Calculated properties

Formula, Symmetry, Method, Result
Ba3AsBr2, Immm, r2SCAN+rVV10, unit cell volume 436.9 Å³; number of atoms in the cell 12
LiPd5Tl2, I4/mmm, r2SCAN, unit-cell volume 262.7 Å³; number of formula units Z 2
W2IrPt, P4/mmm, vdW-DF-cx, unit-cell volume 59.84 Å³; number of atoms in the cell 4; volume per atom 14.96 Å³
Pb2CdCl6, P-31m, r2SCAN+rVV10, cell volume (Z = 1) 260.1 Å³
TiVBN, Cmcm, r2SCAN, cell volume (Z = 4) 148.5 Å³
SnGeSi2O8, Pmmm, rSCAN, cell volume V 111.5 Å³; number of formula units Z 1; volume per atom 9.288 Å³
tetragonal PbTiO3, P4mm, HSE06, volume of the conventional unit cell 67.89 Å³; number of formula units Z 1
Cs6Ba2CaI12, R-3, r2SCAN, "unit-cell volume (hexagonal axes, 63 atoms) 3281 Å³; volume per atom 52.08 Å³"
Cu3Pt2RhTe6, P-31m, r2SCAN+D4, volume of the conventional unit cell 513.4 Å³; number of atoms in the cell 24
ZrPd2NiGe2, P-4m2, r2SCAN, cell volume V 97.81 Å³; number of atoms in the cell 6; volume per atom 16.30 Å³
Mg3Hf2TiIr3Ga3, Imm2, r2SCAN, unit cell volume (24 atoms) 378.4 Å³
UWN4, P4/mmm, PBEsol, conventional cell volume 64.36 Å³; number of atoms in the cell 6; volume per atom 10.73 Å³
ScY6Li, P-6m2, r2SCAN, unit-cell volume 245.4 Å³; number of formula units Z 1
LaGeO2N, C2/c, r2SCAN+rVV10, conventional cell volume 931.8 Å³; number of atoms in the cell 60
Mn2Pd4MgBi, C2/m, r2SCAN, conventional cell volume (Z = 2) 266.2 Å³
TiNb3Ni4, I4mm, r2SCAN, cell volume V 225.5 Å³; number of atoms in the cell 16